First-principles data

Task: estimate the HISS+SOC result for NaBiHf2O6 (Imm2).
Answer: minimum optical phonon frequency ω$_{min}$ at the Γ point (imaginary modes negative) 52.91 cm^-1

Q: What does r²SCAN give for Ir$_{2}$NiMg$_{3}$ (Cmmm, orthorhombic)?
A: The product of resistivity and electron mean free path along the least favourable axis is 15.4 ×10⁻¹⁶ Ω m².

Task: estimate the r²SCAN result for SnCuRhMn (F-43m, cubic).
Answer: mean atomic volume 15.1 Å³ per atom

Task: estimate the DD-RSH-CAM result for a C substitutional on O ($\mathrm{C_{O}}$) in litharge (plumbous oxide) (remark: further charges may be stable).
Answer: no-phonon line energy for hole trapping by the defect in charge state +2 1.19 eV, lattice reorganization energy λ (h⁺ capture, initial q = +2) 0.51 eV, mean phonon energy ħω for hole capture at q = +2 99 meV, classical NMP hole-capture barrier (initial charge state +2) 0.22 eV, PL band maximum ħω_max for radiative capture of a VBM hole in charge state +2 0.68 eV and emission FWHM at 300 K for hole capture in charge state +2 0.54 eV

Q: What does r²SCAN give for the 155Gd Mössbauer parameters of NiGdBC (P4/nmm, tetragonal)?
A: The Gd IS (vs. SmPd$_{3}$ source) is 0.44 mm/s, the electric quadrupole interaction parameter eQV_zz for gadolinium is 3.76 mm/s, the electric field gradient V$_{zz}$ at Gd is 8.55 ×10²¹ V/m² and the Gd quadrupolar asymmetry parameter η$_{Q}$ is 0.00.

Task: estimate the r²SCAN result for Ba3SrRh2O9 (P-3m1).
Answer: Drude plasma frequency 1.60 eV, square root of the mean-square Fermi velocity 2.57 ×10⁵ m/s, ρ·λ 50.1 ×10⁻¹⁶ Ω m², smallest intraband plasma frequency 0.83 eV, maximum plasma frequency 1.87 eV and product of resistivity and electron mean free path along the most favourable axis 37.0 ×10⁻¹⁶ Ω m²

Q: What does r²SCAN give for Ti$_{3}$CrAg$_{3}$S$_{8}$ (R-3m, rhombohedral)?
A: The spontaneous magnetization is 0.042 T and the spin polarization of the density of states at the Fermi level is -100 %.

Q: What does HSE06 with spin–orbit coupling give for valence-band holes in beta-sodium disulphide?
A: The (S²σ/τ)_max at T = 300 K is 19 ×10¹⁰ W/(m K² s), the (S²σ/τ)_max at T = 600 K is 46 ×10¹⁰ W/(m K² s) and the (S²σ/τ)_max at T = 900 K is 63 ×10¹⁰ W/(m K² s).

Task: estimate the r2SCAN+rVV10 result for chalcopyrite copper indium ditelluride.
Answer: Cu 3d orbital occupancy per atom 9.8, Cu 3d-band center vs. VBM (occupied states) -2.32 eV, In 5s orbital occupancy per atom 1.2, In 5s-band center vs. VBM (occupied states) -6.45 eV, In 5p orbital occupancy per atom 1.7 and Te 5s orbital occupancy per atom 1.7

Q: What does HSE06 give for Mn2Ga2AlIn (Amm2, #38) (remark: doubtful)?
A: The mean atomic volume is 19.6 Å³ per atom.

Q: What does r²SCAN give for NbZr$_{2}$Y$_{3}$N$_{6}$ (C2/m, monoclinic) (remark: metallic, and in good metals electrons carry most of the heat)?
A: The Pugh ratio (K/G) is 1.45, the longitudinal speed of sound is 7.95 km s⁻¹, the transverse sound velocity is 4.77 km s⁻¹, the mean sound velocity v$_{m}$ is 5.28 km s⁻¹, the θ$_{Debye}$ is 670 K and the minimum lattice contribution to the thermal conductivity is 1.8 W m-1 K-1.

Q: What does r²SCAN give for Al$_{4}$Y$_{3}$Ge$_{2}$ (C2/m, monoclinic)?
A: The density of states at the Fermi energy is 0.29 per eV per atom.

Task: estimate the r²SCAN result for Cd$_{7}$Se$_{6}$Te (R3m, rhombohedral).
Answer: a-axis length 4.383 Å, cell parameter along the c axis 75.14 Å, mass per unit volume 5.533 g/cc and mean nearest-neighbor separation 2.667 Å

Task: estimate the r²SCAN result for CuScSi (P6$_{3}$mc, hexagonal).
Answer: ε′(633 nm) 6.7 and imaginary part of the dielectric function at 633 nm 41

Task: estimate the r2SCAN+rVV10 result for the (10-10) surface of YRhZn (P-62m) (6.1 Å film).
Answer: near-Fermi-level density of states (DOS, window half-width ≈ 0.2 eV) 0.498 states/eV per atom

Task: estimate the r²SCAN result for Ba2LaCu2NbO8 (I4/mcm).
Answer: shortest Nb–O bond length 1.96 Å, shortest Cu–O bond length 1.99 Å, shortest La–O bond length 2.52 Å and shortest Ba–O bond length 2.83 Å

Q: What does r2SCAN+rVV10 give for MgH$_{4}$S$_{2}$I$_{2}$ (Cmm2, orthorhombic)?
A: The heat of formation is -0.55 eV per atom.

Q: What does MACE-MPA-0 (machine-learned potential) give for YbCd2P2 (P-3m1)?
A: The mean atomic volume is 22.6 Å³ per atom.

Q: What does HSE06 give for PbSnV$_{6}$ (Pm-3, cubic)?
A: The heat of formation is 0.00 eV per atom.

Task: estimate the r²SCAN result for Re$_{2}$Mo$_{10}$ThPbSe$_{6}$S$_{10}$ (P-1, triclinic).
Answer: mass per unit volume 7.27 g/cc, energy above the lowest-energy combination of other phases 16 meV per atom and atomisation energy per atom 5.03 eV per atom

Q: What does r²SCAN give for Al$_{3}$GaO$_{6}$ (P-1, triclinic)?
A: The total (electronic + ionic) dielectric constant is 8.9.

Q: What does r2SCAN+rVV10 give for BiZnSr2N (P2_1/m)?
A: The Pugh ratio (K/G) is 1.56, the longitudinal speed of sound is 3.84 km s⁻¹, the transverse sound velocity is 2.26 km s⁻¹, the mean sound velocity v$_{m}$ is 2.50 km s⁻¹, the θ$_{Debye}$ is 253 K and the minimum lattice contribution to the thermal conductivity is 0.54 W m-1 K-1.

Q: What does r2SCAN+U+rVV10 give for SrCu3Sn4O12 (Im-3)?
A: The r2SCAN+U BTE 4ph share of heat-carrying phonon scattering at T = 300 K is 4.5 %.

Task: estimate the r²SCAN result for V6Mo5Ni (Immm).
Answer: ε′(633 nm) -8.1 and imaginary part of the dielectric function at 633 nm 31

Task: estimate the r²SCAN result for InPt$_{2}$Sc$_{2}$ (Immm, orthorhombic).
Answer: absolute value of eQV_zz/h at the indium nucleus 424 MHz and maximum indium nuclear quadrupole resonance (NQR) frequency 69.5 MHz

Q: What does HSE06 give for Zn$_{2}$PbCs$_{2}$Se$_{3}$S (Cm, monoclinic)?
A: The heat of formation is -0.98 eV per atom.

Task: estimate the MACE-MPA-0 (machine-learned potential) result for Al$_{6}$NiCoRh$_{4}$ (C2/m, monoclinic) (remark: without LO-TO splitting).
Answer: highest optical phonon frequency at Γ 338 cm^-1

Q: What does CHGNet 0.3.0 (machine-learned potential) give for Pt$_{5}$Sr (P6/mmm, hexagonal) (under biaxial strain of -1.2% in the (10-10) plane)?
A: The minimum optical phonon frequency ω$_{min}$ at the Γ point (imaginary modes negative) is 33.24 cm^-1.

Task: estimate the r²SCAN result for MgIr3(SO4)6 (R3).
Answer: partial DOS of Ir 5d states at E$_{F}$ per eV and Ir atom 1.83, partial DOS of S 3p states at E$_{F}$ per eV and S atom 0.011 and partial DOS of O 2p states at E$_{F}$ per eV and O atom 0.12

Q: What does HSE06 give for CuRbCsAs (P2$_{1}$/m, monoclinic)?
A: The calculated band gap is 1.56 eV.

Task: estimate the rVV10 result for ThSrBr$_{6}$ (C2/m, monoclinic) (remark: doubtful).
Answer: conduction-band effective mass 8.73 m_e

Task: estimate the HSE06+D3(BJ) result for Al2B4N3As3 (Amm2) (remark: doubtful: it includes the strain energy of another functional's geometry).
Answer: heat of formation -0.12 eV per atom